Calculated properties

- AgBr2 (C2/m): HSEsol unit-cell volume (Z = 4) 322.7 Å³
- Hf3Ge (Pm-3m): r2SCAN+rVV10 cell volume V 77.85 Å³, number of formula units Z 1, volume per atom 19.46 Å³
- RbP3 (I4/mcm): r2SCAN unit cell volume 544.6 Å³, number of formula units Z 4
- Zr3CN2 (I4/mmm): r2SCAN unit cell volume (12 atoms) 148.8 Å³, volume per atom 12.40 Å³